Computed values

Crystal, Space group, Method, Remark, Lattice contribution to the linear electro-optic coefficient r63 [pm/V], Lattice contribution to the linear electro-optic coefficient r41 [pm/V], Lattice contribution to the linear electro-optic coefficient r13 [pm/V], Lattice contribution to the linear electro-optic coefficient r51 [pm/V]
tetragonal ordered Sr0.5Ca0.5SiP2, I-4, r²SCAN, signs depend on the cell's orientation, -3.15, -0.28, 0.94, 0.07